Simulation summary

Sr2Sb2S5 [Ima2] by r²SCAN+rVV10 → mean electron mass 0.25 m_e
RbPO3 [Cmcm] by r2SCAN → mean electron mass 0.54 m_e
LiLa2CuO2S2 [P-4m2] by LDA → mean electron mass 0.62 m_e
MnC18N5H16O4 [P-1] by rev-vdW-DF2 (remark: doubtful) → mean electron mass 2.87 m_e
Al2STe2 [Imm2] by WC → mean electron mass 0.38 m_e
pavonite (AgBi3S5), (100) biaxial strain, ε = +3% by PBEsol (remark: doubtful: the gap is so narrow that the bands may be inverted) → mean electron mass 0.23 m_e
cesium potassium cobalt selenide (CsK2Co3Se6) [C2/m] by PBEsol+U (remark: doubtful) → mean electron mass 0.36 m_e
potassium chromium plutonium selenide (K3CrPu2Se6) [C2/m] by r²SCAN+rVV10 → mean electron mass 2.70 m_e